PBE gives NbCaN2 (R-3m, No. 166) a unit cell volume (hexagonal axes) of 146.5 Å³ and a number of formula units Z of 3. HSE06 gives La2LiO3H (Immm, No. 71) a unit cell volume of 171.9 Å³, a number of formula units Z of 2 and a volume per atom of 12.28 Å³. r2SCAN+rVV10 gives CdZn2S3 (Cmc21) a unit-cell volume of 505.7 Å³ and a number of formula units Z of 4. r2SCAN predicts that Na4Li5(BO3)3 (C2/c) has a conventional cell volume of 836.6 Å³, a number of formula units Z of 4 and a volume per atom of 9.960 Å³. r2SCAN+D3(BJ) predicts that In7P2As4Sb (R3m) has a cell volume (hexagonal axes) of 1184 Å³ and a number of atoms in the cell of 42. PET-OMat-S (machine-learned potential) gives YCoF6 (R-3) a conventional cell volume (hexagonal axes, Z = 3) of 359.6 Å³. r2SCAN predicts that Mo6CoTa2 (C2/m, No. 12) has a conventional cell volume of 282.9 Å³, a number of formula units Z of 2 and a volume per atom of 15.72 Å³. optB88-vdW predicts that In2AsAlSb4 (Pm, No. 6) has a cell volume of 271.7 Å³ and a number of atoms in the cell of 8. r2SCAN+rVV10 gives PbTaCSn (P3m1, No. 156) a cell volume V of 252.2 Å³ and a number of formula units Z of 3. HSE06 gives Cu2In2O5 (Pna21) a unit-cell volume of 428.4 Å³, a number of atoms in the cell of 36 and a volume per atom of 11.90 Å³. r2SCAN gives Cs2SrTe2O6 (R-3m, No. 166) a cell volume V (hexagonal axes) of 730.6 Å³ and a number of formula units Z of 3. rev-vdW-DF2 gives ZnSbAs (P3m1, No. 156) a unit cell volume of 68.13 Å³ and a number of atoms in the cell of 3.